First-principles data

With SevenNet-0 (machine-learned potential), we obtain for Sc2Ru3Pt (R-3m) an E_f of -0.58 eV per atom.
With DFT-r2SCAN, we obtain for Sr2BiTiO6 (R-3) an E_f of -2.63 eV per atom.